{"formula": "monoclinic CoNiSi4", "sg": "C2/m", "case": "neutral Si vacancy (next to 1 Co and 3 Ni), 36-atom host supercell, chemical potentials taken from the elemental phases", "xc": "DFT (PBE)", "energy of formation [eV]": 1.81}
{"formula": "Na4SiO4", "sg": "P-1", "xc": "DFT (PBE)", "density ρ [g/cm^3]": 2.57, "energy of cohesion [eV per atom]": 4.45, "expt.": "density 2.65 g/cm³"}
{"formula": "tetragonal LuAlF6", "sg": "P4_2/n", "xc": "DFT (r2SCAN)", "E_form [eV per atom]": -4.10}
{"formula": "Sr3NiH2O3", "sg": "P4/mmm", "xc": "DFT (r2SCAN)", "lowest energy among non-FM spin configurations, referenced to FM [meV per magnetic atom]": -270}